formula; space group; theory; result
chromium antimonate; I41md; r2SCAN+U; "energy above the convex hull 0.0 meV atom⁻¹; density ρ 6.08 g/cc; ΔHf (incl. SOC) -1.989 eV/atom"
LaTeBr; Pnma; r2SCAN+rVV10; "La–Br nearest-neighbor distance 3.11 angstrom; La–Te nearest-neighbor distance 3.32 angstrom"